1. rhombohedral SnAg4P10 [R3m, No. 160], for T = 300 K: r²SCAN frequency below which heat is carried in 100 nm grains (50%) 46 cm-1, frequency below which heat is carried in 100 nm grains (90%) 144 cm-1